First-principles data

triclinic MoV2CsO8 (P-1, triclinic) was studied in r2SCAN+U, where its density equals 3.48 g/cc.
Ba2Cu3InGe4 (P-4m2) was studied in r2SCAN, where its product of resistivity and electron mean free path along the least favourable axis equals 46.4 ×10⁻¹⁶ Ω m².
Within r2SCAN, RhPd2Au (R-3m) is found to have an interband imaginary permittivity ε″ at 3 eV of 12 and an interband imaginary permittivity ε″ at 5 eV of 4.7.
Within r2SCAN+rVV10, orthorhombic SnNaK2Cl5 (Cmc21, orthorhombic) is found to have a principal component of the electric field gradient at the sodium site of 0.55 ×10²¹ V/m², a η_Q(Na) of 0.79, an abs(C_Q) for Na of 1.38 MHz, a highest ν_NQR(Na) of 0.758 MHz, a principal component of the electric field gradient at the tin site of 6.79 ×10²¹ V/m² and a η_Q(Sn) of 0.43.